1. C14H11F6N2OP (P-1, triclinic): r²SCAN+rVV10 unit cell volume (70 atoms) 694.4 Å³
2. FeNi (R-3m, rhombohedral): EAM (force field) unit cell volume (hexagonal axes) 63.69 Å³, number of atoms in the cell 6, volume per atom 10.62 Å³
3. Ag6BiO8 (Fm-3m): r2SCAN meta-GGA unit cell volume 1013 Å³, number of atoms in the cell 60
4. HgB2CSi (Pmn21): DFT-LDA unit cell volume (10 atoms) 130.8 Å³
5. Cd2ZrN2 (P-3m1, trigonal): HISS unit cell volume 73.13 Å³, number of formula units Z 1
6. Ag5Au3Sn4O12 (P-62m, hexagonal): r2SCAN meta-GGA unit cell volume 349.7 Å³, number of formula units Z 1
7. NaCl-type VH: DFT (PBE) unit cell volume (Z = 4) 61.38 Å³
8. RuRh (P2/m, monoclinic): DFT-LDA unit cell volume (Z = 3) 78.94 Å³, volume per atom 13.16 Å³
9. SnGe6Se2S3Te2 (Imm2, orthorhombic): DFT (PBEsol) unit cell volume 645.8 Å³, number of formula units Z 2
10. C7H5BrO2 (P21, monoclinic): rVV10 unit cell volume 325.1 Å³, number of formula units Z 2
11. corundum-type Rh2O3: SevenNet-0+D3(BJ) (machine-learned potential) unit cell volume (hexagonal axes, 30 atoms) 325.0 Å³
12. Hf3HSe2 (Imm2): optB86b-vdW unit cell volume 208.3 Å³, number of formula units Z 2
13. SrPu4O12 (C2/m): r2SCAN meta-GGA unit cell volume (34 atoms) 574.3 Å³, volume per atom 16.89 Å³
14. CdFeMn4O8 (F-43m): PBE+U unit cell volume 672.0 Å³, number of atoms in the cell 56, volume per atom 12.00 Å³
15. Rb2SnGeSbBi (Cm, monoclinic): r2SCAN meta-GGA unit cell volume 905.7 Å³, number of atoms in the cell 24
16. PdZnIn (Cmcm, orthorhombic): r²SCAN+rVV10 unit cell volume (Z = 4) 203.9 Å³